Simulation summary

Zn<sub>6</sub>Au<sub>3</sub>Y<sub>2</sub> [P-62m] was studied in r2SCAN, where its real permittivity ε′ at 633 nm equals -19 and its imaginary permittivity ε″ at 633 nm equals 18.
Au<sub>5</sub>Cu [P4/mmm] was studied in r2SCAN, where its real permittivity ε′ at 633 nm equals -9.4 and its imaginary permittivity ε″ at 633 nm equals 4.6.
Zr3Mn2Fe [P4/mmm] was studied in r2SCAN, where its real permittivity ε′ at 633 nm equals -0.74 and its imaginary permittivity ε″ at 633 nm equals 13.
In<sub>11</sub>PdLa<sub>3</sub> [P4/mmm] was studied in r2SCAN, where its real permittivity ε′ at 633 nm equals -17 and its imaginary permittivity ε″ at 633 nm equals 26.
Within r2SCAN, OsO2 [P42/mnm] is found to have a real permittivity ε′ at 633 nm of -8.3 and an imaginary permittivity ε″ at 633 nm of 4.0.
Zn<sub>3</sub>Rh<sub>4</sub>Ge [I4/mmm] was studied in r2SCAN, where its real permittivity ε′ at 633 nm equals 3.1 and its imaginary permittivity ε″ at 633 nm equals 16.
Within r2SCAN, AgPd<sub>2</sub>Ba<sub>5</sub> [I4/mcm] is found to have a real permittivity ε′ at 633 nm of -6.3 and an imaginary permittivity ε″ at 633 nm of 11.
Within r2SCAN, Ag<sub>3</sub>Li<sub>4</sub>KF<sub>12</sub> [Im-3] is found to have a real permittivity ε′ at 633 nm of 4.1 and an imaginary permittivity ε″ at 633 nm of 0.41.